Computed values

Within r2SCAN + SOC, hole carriers in SbO(AsO4) (P212121) (remark: The holes are so heavy that they may hop rather than move in bands, which the calculation assumes) is found to have a Seebeck coefficient α for a doping density of 1e+18/cm³ at 300 K of 766 μV/K, a Seebeck coefficient α for a doping density of 1e+19/cm³ at 300 K of 567 μV/K, a Seebeck coefficient α for a doping density of 1e+20/cm³ at 300 K of 368 μV/K and a Seebeck coefficient α for a doping density of 1e+21/cm³ at 300 K of 165 μV/K.